{"compound": "orthorhombic lanthanum lutetium oxide", "method": "r2SCANh", "unit cell volume (Z = 4) [Å³]": 292.0}
{"compound": "Ag5PO4Te", "space_group": "P4/nmm, no. 129", "method": "HSEsol+SOC", "unit cell volume (22 atoms) [Å³]": 351.2}
{"compound": "Ta2ZrO7", "space_group": "Pnma, no. 62", "method": "r2SCAN+rVV10", "unit cell volume (40 atoms) [Å³]": 490.0, "volume per atom [Å³]": 12.25}
{"compound": "InTi4MgN2", "space_group": "P-6m2, no. 187", "method": "PBEsol", "volume of the conventional unit cell [Å³]": 113.8, "number of atoms in the cell": 8}
{"compound": "tribarium tungstate", "space_group": "C2/m, no. 12", "method": "vdW-DF", "unit cell volume [Å³]": 355.6, "number of atoms in the cell": 20}
{"compound": "vanadium pentoxide", "space_group": "Pmma, no. 51", "method": "PET-OMat-S (machine-learned potential)", "volume of the conventional unit cell [Å³]": 169.3, "number of formula units Z": 2}
{"compound": "SnHfSeTe3", "space_group": "Pm, no. 6", "method": "rVV10", "volume of the unit cell [Å³]": 192.2, "number of formula units Z": 1}
{"compound": "CrHfSr2O6", "space_group": "P4/mmm, no. 123", "method": "PET-OMat-S (machine-learned potential)", "volume of the conventional unit cell [Å³]": 130.1, "number of formula units Z": 1}